Simulation summary

rev-vdW-DF2 predicts that MgGeO2 (space group Cmc21, No. 36) has a volume of the unit cell of 192.7 Å³, a number of atoms in the cell of 16 and a volume per atom of 12.04 Å³.
PBEsol gives AuBiOS (space group Cmme, No. 67) a volume of the unit cell of 286.9 Å³ and a number of atoms in the cell of 16.
PBEsol gives Hf2Ni2SiGe3 (space group Pm, No. 6) a volume of the unit cell (8 atoms) of 121.3 Å³.
optB88-vdW predicts that In2Ga2PAs3 (space group R3m, No. 160) has a volume of the unit cell (hexagonal axes) of 632.2 Å³, a number of atoms in the cell of 24 and a volume per atom of 26.34 Å³.
PET-OMat-S (machine-learned potential) predicts that CsRb2Au3As2 (space group R-3m, No. 166) has a volume of the unit cell (hexagonal axes, 24 atoms) of 797.7 Å³.
r2SCAN predicts that YPdAg4 (space group F-43m, No. 216) has a volume of the unit cell of 452.2 Å³ and a number of formula units Z of 4.
r2SCAN gives MgHg3S4 (space group P-4m2) (remark: doubtful: two programs disagree under PBEsol) a volume of the unit cell of 201.6 Å³, a number of atoms in the cell of 8 and a volume per atom of 25.20 Å³.
rVV10 predicts that Y2ZnPd3 (space group R-3m, No. 166) has a volume of the unit cell (hexagonal axes) of 347.8 Å³ and a number of formula units Z of 3.
MACE-MPA-0 (machine-learned potential) predicts that ordered CrSb0.25P1.75 (space group P1, No. 1) has a volume of the unit cell (12 atoms) of 164.3 Å³ and a volume per atom of 13.69 Å³.
BLYP gives YHg (space group Pm-3m, No. 221) a volume of the unit cell of 52.87 Å³ and a number of formula units Z of 1.
BEEF-vdW gives NaVCl6 (space group R-3) a volume of the unit cell (hexagonal axes) of 686.1 Å³, a number of atoms in the cell of 24 and a volume per atom of 28.59 Å³.
PBEsol gives Sn3Si5 (space group Cm) a volume of the unit cell of 399.1 Å³ and a number of formula units Z of 2.
PBEsol predicts that MoRu4Al3 (space group Fmmm, No. 69) (remark: doubtful: it relaxed to a cell whose proportions differ from the given one's by over 8%) has a volume of the unit cell (Z = 4) of 432.5 Å³.
LDA gives KZn2Ga2 (space group P4/nmm, No. 129) a volume of the unit cell of 195.9 Å³ and a number of atoms in the cell of 10.
PET-MAD-S 1.6 (machine-learned potential) predicts that ScAuSn (space group P-6m2, No. 187) has a volume of the unit cell (Z = 1) of 62.34 Å³.
r2SCAN predicts that LaNiSn3 (space group I4mm) has a volume of the unit cell (10 atoms) of 240.7 Å³.
r2SCAN gives LaY2InO (space group P4/mmm, No. 123) a volume of the unit cell of 117.0 Å³ and a number of atoms in the cell of 5.
PBE gives Ba2Be3O4Te (space group P63/mmc) a volume of the unit cell (20 atoms) of 405.8 Å³.
r2SCAN gives Y2Sc6Zr (space group P6/mmm, No. 191) a volume of the unit cell (9 atoms) of 235.1 Å³.
GFN1-xTB (tight binding) gives InGa2N3 (space group Cm, No. 8) a volume of the unit cell (24 atoms) of 341.9 Å³ and a volume per atom of 14.24 Å³.
r²SCAN+D4 gives AsCl9 (space group C2/c, No. 15) a volume of the unit cell (Z = 4) of 1226 Å³.
AM05 predicts that BiGaO3 (space group Cm, No. 8) has a volume of the unit cell (10 atoms) of 130.2 Å³.
r2SCAN gives B32 LiGa a volume of the unit cell (16 atoms) of 239.1 Å³.
r²SCAN+D3(BJ) predicts that HfW2Se8 (space group P-3m1, No. 164) has a volume of the unit cell (11 atoms) of 315.3 Å³ and a volume per atom of 28.66 Å³.
PBE gives RhAuSn2 (space group P-3m1) a volume of the unit cell of 85.16 Å³ and a number of formula units Z of 1.
r2SCAN predicts that Ca2GeO4 (space group Fddd, No. 70) has a volume of the unit cell of 780.1 Å³, a number of atoms in the cell of 56 and a volume per atom of 13.93 Å³.
PET-OMAD-S+D3(BJ) (machine-learned potential) predicts that KSbS2 (space group P-3m1, No. 164) has a volume of the unit cell (Z = 1) of 97.87 Å³.
MACE-MPA-0 (machine-learned potential) predicts that half-Heusler ZrCoSb has a volume of the unit cell of 225.6 Å³ and a number of atoms in the cell of 12.
PET-OMat-S+D3(BJ) (machine-learned potential) predicts that LiH (space group Fm-3m) has a volume of the unit cell (8 atoms) of 57.89 Å³ and a volume per atom of 7.236 Å³.
PBE gives HgIn2S4 (space group P-42m, No. 111) a volume of the unit cell of 189.1 Å³ and a number of atoms in the cell of 7.
r2SCAN predicts that MgTiB4 (space group P6/mmm, No. 191) has a volume of the unit cell (Z = 3) of 162.5 Å³.
PBEsol gives MoSe3 (space group Im-3, No. 204) a volume of the unit cell of 680.1 Å³, a number of atoms in the cell of 32 and a volume per atom of 21.25 Å³.